First-principles data

Task: estimate the r2SCAN+rVV10 result for CsAu2AsS4 (I222).
Answer: hull distance 40 meV/atom, cohesion energy 3.39 eV atom⁻¹, ρ 5.43 g/cm³ and formation enthalpy with spin-orbit coupling -0.410 eV atom⁻¹

Q: What does PET-OMAD-S (machine-learned potential) give for V4Mo3 (I4/mmm)?
A: The incompressibility is 205 GPa.

Q: What does PBEsol+DMFT give for the HfCrAl4(001) surface (Pmma) (13.1 Å slab)?
A: The largest paramagnetic-state d-shell local moment at long times is 3.362 μB and the maximum equal-time d-shell moment is 3.619 μB.

Q: What does r²SCAN give for LaPd2Zn5 (Immm)?
A: The unscreened free-carrier plasma energy ħω_p is 5.29 eV, the lowest unscreened intraband plasma energy over electric-field directions is 4.15 eV, the lowest plasmon energy ħω_pl is 11.50 eV, the quasi-static Q_LSPR (−ε1/ε2) at 633 nm is 1.3, the αs (opaque sample) is 26 % and the visible light transmission (VLT) through a 10 nm film is 31 %.

Q: What does r²SCAN give for Si(001) with a BaSi6 overlayer?
A: The interfacial energy is 0.283 J/m2.

Task: estimate the r2SCAN+rVV10 result for hexagonal Nb5N6(10-10)/SiO2(100) [P41212], fit 3.
Answer: shortest distance across the interface 1.72 angstrom

Q: What does HSE give for Nb3Te4 (P63/m)?
A: The calculated band gap including spin-orbit coupling is 0.00 eV.
As measured, it has a band gap of 0 eV (Nb3Te4 type, a metal, no gap).

Task: estimate the r²SCAN result for V2CrMo (P4/mmm) (on the lattice of V2CrMn).
Answer: net magnetization 0.00 μB per atom

Q: What does r²SCAN give for Ir5InAl4 (P4/mmm)?
A: The density of states within about 0.2 eV of the Fermi energy is 0.227 states/eV per atom, the G_VRH is 114.5 GPa, the Young's modulus (Voigt–Reuss–Hill average) is 295.2 GPa, the C11 is 413.6 GPa, the C12 is 131.4 GPa and the C13 is 164.7 GPa.

Task: estimate the r2SCAN+rVV10 result for CH4LiO3P (P21/c).
Answer: incompressibility 20 GPa

Task: estimate the r²SCAN result for Na3CoO2 (P42/mnm).
Answer: root-mean-square displacement of Na along one axis at 0 K 0.072 angstrom, root-mean-square displacement of Co along one axis at 0 K 0.047 angstrom and root-mean-square displacement of O along one axis at 0 K 0.064 angstrom

Task: estimate the r²SCAN result for Ni3PtSi4 (Pmm2).
Answer: Ni-3d N(EF) per eV per Ni atom 0.27, Pt-5d N(EF) per eV per Pt atom 0.18 and Si-3p N(EF) per eV per Si atom 0.17